First-principles data

Within r2SCAN meta-GGA, the (001) surface of B33 HfNi (Cmcm) (ending in HfNi over HfNi) is found to have a work function Φ of 4.0 eV. Within HSE06 hybrid DFT, N(S)–Ta(W) in 2H-tungsten disulphide (P63/mmc, #194) is found to have a pair binding energy for (N(S)-Ta(W)) (q = 0) from N(S) (q = 0) + Ta(W) (q = -1) + h⁺ (positive if bound) of 0.25 eV, a pair binding energy for (N(S)-Ta(W)) (q = -1) from N(S) (q = 0) + Ta(W) (q = -1) (positive if bound) of 0.00 eV and a pair binding energy for (N(S)-Ta(W)) (q = -2) from N(S) (q = -1) + Ta(W) (q = -1) (positive if bound) of -0.58 eV. Within r2SCAN and r2SCAN+rVV10, hafnium triselenide (P21/m, #11) is found to have a highest polar LO phonon frequency of 294 cm⁻¹. marcasite-type ruthenium diphosphide (Pnnm, #58) was studied in r2SCAN with spin–orbit coupling (remark: The undoped crystal's own electrons and holes change the coefficient by 10 μV/K or more up to 10¹⁸ per cm³ at 600 K and up to 10¹⁹ at 900 K, and the second set's often at heavier doping and lower temperature too. Those values hang on the gap, and on giving electrons and holes the same relaxation time. r2SCAN usually makes a gap too narrow. HSE06 gives these bands a gap of 1.05 eV), where its intrinsic Seebeck coefficient at 300 K with DOS scattering equals 514 μV K⁻¹, its intrinsic Seebeck coefficient at 600 K with DOS scattering equals 156 μV K⁻¹ and its intrinsic Seebeck coefficient at 900 K with DOS scattering equals -7 μV K⁻¹. RbCeCu2F8 (I422) was studied in r2SCAN+U, where its main component V_zz of the EFG tensor at Rb equals 5.02 ×10²¹ V/m², its (V_xx − V_yy)/V_zz at the Rb site equals 0.02, its magnitude of e²qQ/h at the Rb site equals 16.2 MHz, its highest zero-field quadrupole resonance frequency of the Rb nuclei equals 8.11 MHz, its main component V_zz of the EFG tensor at Cu equals -11.8 ×10²¹ V/m² and its (V_xx − V_yy)/V_zz at the Cu site equals 0.04. Ce2PdS4 (Fdd2, #43) was studied in r2SCAN meta-GGA, where its hull distance equals 72 meV per atom, its cohesive energy equals 5.21 eV per atom and its volumetric mass density equals 5.58 g/cc. Within r2SCAN meta-GGA, CsY4BiTe4 (R3m, #160) is found to have a bulk modulus B_0 of 44 GPa. Within r2SCAN+rVV10, Fe2(CH4N2S)2(NO)4(S2O3) (P-1, #2) is found to have a magnetic moment per atom of 0.0 μB/atom.